Crystal  Space group  Functional  Valence spin splitting [meV]  Valence spin splitting coefficient α [eV Å]  Conduction spin splitting [meV]  Conduction spin splitting coefficient α [eV Å]
CsScCl4  Pbcn  r2SCAN + spin-orbit coupling  0.00  0.00  0.00  0.00